{"formula": "RbBiCrCl6", "sg": "C2", "xc": "r²SCAN+U+rVV10", "magnetic moment [Bohr magnetons per atom]": 0.44}
{"formula": "InGaZnO4", "sg": "P2/m", "case": "Ga on Zn's site next to a vacancy of O, an ordered alloy", "xc": "hybrid DFT (HSE06)", "remark": "shallow levels aren't counted", "highest thermodynamically stable charge state [e]": 3, "most negative stable charge state [e]": 1}
{"formula": "CoIr4", "sg": "I4/m", "xc": "DFT (r2SCAN)", "Co-site μ_spin magnitude (incl. SOC) [μB]": 1.94}
{"formula": "MgHfN2", "sg": "I41/amd", "case": "lithium-on-magnesium substitution, at the defect's most favorable μ limit", "xc": "r²SCAN with HSE06 band edges", "E_form at the VBM (q = 0) [eV]": 1.88, "E_form at the VBM (q = -1) [eV]": 1.89}
{"formula": "AgF3", "sg": "Pnma", "xc": "DFT (r2SCAN)", "elastic stiffness C11 [GPa]": 39.1, "elastic stiffness C12 [GPa]": 3.6, "elastic stiffness C13 [GPa]": 13.7, "elastic stiffness C22 [GPa]": 64.5, "elastic stiffness C23 [GPa]": -12.1, "elastic stiffness C33 [GPa]": 27.1}
{"formula": "Tl2Bi2SnS6", "sg": "P-31m", "xc": "r²SCAN+rVV10", "electron effective mass m* [m₀]": 0.47}
{"formula": "Y2RuZn6", "sg": "P-3m1", "xc": "DFT (r2SCAN)", "PDOS(EF) of yttrium 4d orbitals per eV per atom of Y": 1.14, "PDOS(EF) of ruthenium 4d orbitals per eV per atom of Ru": 0.72, "PDOS(EF) of zinc 3d orbitals per eV per atom of Zn": 0.012}
{"formula": "Mg4Pt5Sn6", "sg": "R3m", "xc": "DFT (r2SCAN)", "real permittivity ε′ at 633 nm": -9.9, "imaginary part of the dielectric constant at a wavelength of 633 nm": 7.0}
{"formula": "LiCa4F10", "sg": "C2/m", "xc": "DFT (r2SCAN)", "principal EFG component Vzz at the Li site [×10²¹ V/m²]": -0.194, "asymmetry parameter of the electric field gradient at Li": 0.64, "unsigned quadrupole coupling constant (QCC) of Li [MHz]": 0.187, "highest Li NQR frequency [MHz]": 0.100}
{"formula": "LiNbOsAl", "sg": "F-43m", "xc": "DFT (r2SCAN)", "PDOS(EF) of niobium 4d orbitals per eV per atom of Nb": 1.08, "PDOS(EF) of osmium 5d orbitals per eV per atom of Os": 0.72, "PDOS(EF) of aluminum 3p orbitals per eV per atom of Al": 0.67}
{"formula": "ordered MgTe0.5Se0.5", "sg": "Cm", "case": "vacant magnesium site, site 2a: 0.23 0 0.74", "xc": "r²SCAN+rVV10 with HSE06 band edges", "double acceptor level (−1/−2) above Ev [eV]": 1.75, "double acceptor level (−1/−2) below Ec [eV]": 1.26}
{"formula": "CePu4Co3", "sg": "P4/mbm", "xc": "DFT (r2SCAN)", "mean net atomic charge of Ce from Bader analysis [e]": 0.59, "mean net atomic charge of Pu from Bader analysis [e]": 0.69, "mean net atomic charge of Co from Bader analysis [e]": -1.12}
{"formula": "Ag3NbTe2S2", "sg": "Cmm2", "xc": "r²SCAN+rVV10 and r²SCAN", "Fröhlich polaron constant α of conduction electrons": 0.279, "electron polaron stabilization energy [meV]": 7.1, "polaronic electron mass [m₀]": 1.1, "Fröhlich coupling constant α for holes": 0.195, "hole polaron binding energy [meV]": 4.9, "polaron-renormalised hole mass [m₀]": 0.53}
{"formula": "film of Fddd TiSi2(111) on P21/c ZrO2(11-1)", "xc": "r²SCAN+rVV10", "remark": "this method failed a lab check: work of separation", "ideal work of separation [J m⁻²]": 0.89}
{"formula": "Sb2Se", "sg": "P-3m1", "xc": "rev-vdW-DF2", "E_form [eV atom⁻¹]": -0.14}
{"formula": "CaMg3Sc2Ag6", "sg": "I4mm", "xc": "DFT (r2SCAN)", "cell volume per atom [Å^3/atom]": 19.9}